{"formula": "WNi₂Si₃", "sg": "Pmc2₁, No. 26", "case": "+1.5% (100) biaxial strain", "xc": "PBEsol+DMFT", "electronic specific heat coefficient Cel/T [mJ/(mol K²)]": 3.978}
{"formula": "Ba₂NiAg₃Si₂", "sg": "P3m1, No. 156", "case": "pressure: 6 GPa", "xc": "PBEsol+DMFT", "electronic specific heat coefficient Cel/T [mJ/(mol K²)]": 8.544}
{"formula": "ScNi2Ge3", "sg": "I4/mmm", "case": "(001) surface, 11.9 Å film", "xc": "PBEsol+DMFT", "electronic specific heat coefficient Cel/T [mJ/(mol K²)]": 12.258}
{"formula": "MoIr", "sg": "Cmmm", "xc": "PBEsol+DMFT", "electronic specific heat coefficient Cel/T [mJ/(mol K²)]": 4.404}
{"formula": "YMnPtP₂", "sg": "I4̄m2, No. 119", "xc": "PBEsol+DMFT", "electronic specific heat coefficient Cel/T [mJ/(mol K²)]": 11.060}
{"formula": "Ni₅LiP", "sg": "P4/mmm, No. 123", "case": "+1.5% strain applied along the [110] axis", "xc": "PBEsol+DMFT", "electronic specific heat coefficient Cel/T [mJ/(mol K²)]": 31.157}
{"formula": "CrRhPtPd", "sg": "P4mm, No. 99", "case": "-1.5% (100) biaxial strain", "xc": "PBEsol+DMFT", "electronic specific heat coefficient Cel/T [mJ/(mol K²)]": 15.492}
{"formula": "SrRhO₃", "sg": "Imma, No. 74", "xc": "PBEsol+DMFT", "electronic specific heat coefficient Cel/T [mJ/(mol K²)]": 23.220}